{"formula": "film of cubic NdB6(111) on Cu3Au-type PaIr3(111)", "xc": "r2SCAN+rVV10", "ideal work of separation [J m-2]": 4.93, "closest atomic contact across the interface [Å]": 2.24, "contact potential difference [eV]": -0.23}
{"formula": "Pt2SiSr2", "sg": "C2/c", "xc": "DFT (r2SCAN)", "theoretical band gap including spin-orbit coupling [eV]": 0.00}
{"formula": "Sr2InRhO6", "sg": "P21/c", "xc": "DFT (r2SCAN)", "single-crystal elastic constant C46 [GPa]": 1.8}
{"formula": "AsCuO6Pt", "sg": "P-31c", "xc": "DFT (r2SCAN)", "closest As–O contact distance [Å]": 1.84, "closest Pt–O contact distance [Å]": 1.98, "closest Cu–O contact distance [Å]": 2.07}